First-principles data

| Formula | Symmetry | System | Functional | Result |
|---|---|---|---|---|
| La2SiO4(CN2) | P21/c | - | r2SCAN | isochoric heat capacity (50 K) 33 J/(mol K); isochoric heat capacity (100 K) 83 J/(mol K); isochoric heat capacity (200 K) 142 J/(mol K); isochoric heat capacity (298 K) 174 J/(mol K); isochoric heat capacity (600 K) 217 J/(mol K); isochoric heat capacity (1000 K) 235 J/(mol K) |
| cubic RuTeSe | P2₁3 | - | r2SCAN+rVV10, harmonic | top of the phonon spectrum by r2SCAN 284 cm⁻¹; vibrational entropy at 298 K by r2SCAN 89.1 J/(mol K); most imaginary phonon (negative, or 0 if there is none) by r2SCAN 0 cm⁻¹; root-mean-square displacement of Te along one axis at 0 K by r2SCAN 0.0302 Å; mean frequency of Te's vibrations by r2SCAN 165 cm⁻¹; mean force constant of Te by r2SCAN 224 N/m |
| ZnCoIrO6 | P-31c | - | r2SCAN+U | isochoric heat capacity (50 K) 21.6 J/(mol K); isochoric heat capacity (100 K) 60.3 J/(mol K); isochoric heat capacity (200 K) 126.0 J/(mol K); isochoric heat capacity (298 K) 164.7 J/(mol K); isochoric heat capacity (600 K) 206.1 J/(mol K); isochoric heat capacity (1000 K) 217.8 J/(mol K) |
| NaCd2InTe4 | I-42m | - | r2SCAN+rVV10, harmonic, at constant volume | harmonic heat capacity at 298 K by r2SCAN 193.6 J/(mol K) |
| Mg3CdSe4 | P-43m | - | r2SCAN | mean linear thermal expansion coefficient at 300 K 5.401 10⁻⁶/K; mean Grüneisen parameter at 300 K 0.573; heat capacity at constant pressure at 300 K 186.16 J/(mol K); entropy at 298.15 K 277.36 J/(mol K) |
| orthorhombic Ni₁₄RhAu | Amm2 | - | r2SCAN | energy above hull 75 meV/atom; cohesive energy 4.55 eV/atom; states at Fermi level 0.95 per eV per atom; unenhanced Sommerfeld coefficient 35.7 mJ/(mol K²); density 10.26 g/cm³; formation energy with spin-orbit coupling 0.068 eV/atom |
| tetragonal Zr₂W₃TiC₆ | P4mm | - | PBEsol+DMFT | electronic heat capacity coefficient γ 10.34 mJ/(mol K²) |
| tetragonal Sc₂NiIn₈ | P4/mmm | - | first-order quasi-harmonic phonons in HSE06 (with r2SCAN's k-mesh correction) | mean linear thermal expansion at 300 K by HSE06 18.6 10⁻⁶/K; mean Grüneisen parameter at 300 K by HSE06 2.02; thermal pressure coefficient at 300 K by HSE06 3.75 MPa/K; Reuss bulk modulus at 300 K by HSE06 63.8 GPa; heat capacity at constant pressure at 300 K by HSE06 278 J/(mol K); volume at 300 K with vibrations by HSE06 22.15 Å³ per atom |
| tetragonal Zr₃V₃C₅N | P4/mmm | on the lattice of Ti3V3C5N | PBEsol+DMFT | electronic heat capacity coefficient γ 16.69 mJ/(mol K²) |
| orthorhombic W₄Mn₅Cr₃Ge₂Si₂ | Fmm2 | - | PBEsol+DMFT | electronic heat capacity coefficient γ 49.63 mJ/(mol K²) |
| tetragonal SrFe₂P₂ | I4/mmm | - | PET-OMAD-S (machine-learned potential) | mean linear thermal expansion coefficient at 300 K 11.12 10⁻⁶/K; mean Grüneisen parameter at 300 K 1.184; heat capacity at constant pressure at 300 K 109.30 J/(mol K); entropy at 298.15 K 124.25 J/(mol K) |
| monoclinic Tl₃Bi₂CrTe₆ | C2/m | - | r2SCAN+rVV10 | energy above hull 25 meV/atom; cohesive energy 2.93 eV/atom; states at Fermi level 0.03 per eV per atom; unenhanced Sommerfeld coefficient 0.7 mJ/(mol K²); density 7.85 g/cm³; formation energy with spin-orbit coupling -0.283 eV/atom |